Calculated properties

We ran r²SCAN+rVV10 on La6Sb3Te2Se in C2/m and found that its tellurium electric field gradient (V_zz) is -2.49 ×10²¹ V/m², its EFG asymmetry (Te) is 0.37, its selenium electric field gradient (V_zz) is 1.54 ×10²¹ V/m² and its EFG asymmetry (Se) is 0.85.